Simulation summary

We ran the study of a defect (r2SCAN+rVV10, against HSE06's band edges) on a S self-interstitial (Sᵢ) in galena (PbS) and found that its defect formation energy at mid-gap under the most favorable growth conditions is 1.68 eV and its interstitial formation energy at mid-gap (elemental reference) is 1.68 eV.

When an interstitial Mg atom (Mgᵢ) in cubic ZrBaO₃ (Pm-3m, #221) is calculated with the study of a defect (r2SCAN, against HSE06's band edges), the defect formation energy at mid-gap under the most favorable growth conditions is 0.26 eV and the interstitial formation energy at mid-gap (elemental reference) is 0.21 eV.

When Au on Cu's site in Cu2HgSiS4 (Pmn21) is calculated with the study of a defect (r2SCAN, against HSE06's band edges), the defect formation energy at mid-gap under the most favorable growth conditions is 0.78 eV.

We ran the study of a defect (r2SCAN, against HSE06's band edges) on an O self-interstitial (Oᵢ) in ordered In₀.₅GaAl₀.₅O₃ (C2/c, #15) and found that its defect formation energy at mid-gap under the most favorable growth conditions is 3.17 eV and its interstitial formation energy at mid-gap (elemental reference) is 2.07 eV.

When a Be dopant on an Al site (BeAl) in T2-Al₂MgC₂ (P-3m1, #164) is calculated with the study of a defect (r2SCAN+rVV10, against HSE06's band edges), the defect formation energy at mid-gap under the most favorable growth conditions is 0.46 eV.

When interstitial H in Mg4Se3S (R3m) is calculated with the study of a defect (r2SCAN+rVV10, against HSE06's band edges), the defect formation energy at mid-gap under the most favorable growth conditions is 2.03 eV.

We ran the study of a defect (r2SCAN, against HSE06's band edges) on an interstitial H atom (Hᵢ) in ordered Ga₀.₂₅Al₀.₇₅Sb (Pmn2₁, #31) and found that its defect formation energy at mid-gap under the most favorable growth conditions is 1.69 eV.

When a Be dopant on an Al site (BeAl) in AlCuS₂ (Pmc2₁, #26) is calculated with the study of a defect (r2SCAN+rVV10, against HSE06's band edges, with one trapped carrier's self-interaction removed), the defect formation energy at mid-gap under the most favorable growth conditions is -0.37 eV and the peak position of the acceptor luminescence band is 2.47 eV.

When Fe on P's site in BeP2 (C2/c) is calculated with the study of a defect (r2SCAN, against HSE06's band edges), the defect formation energy at mid-gap under the most favorable growth conditions is 3.02 eV.